Simulation summary

compound; symmetry; theory; result
sodium fluoride (NaF); P6_3/mmc, hexagonal; PET-OMat-S+D3(BJ) (machine-learned potential); "unit-cell volume 60.03 Å³; number of formula units Z 2"
Ba4InScSe10Y2; Cm, monoclinic; DFT-r2SCAN; "cell volume 1076 Å³; number of atoms in the cell 36"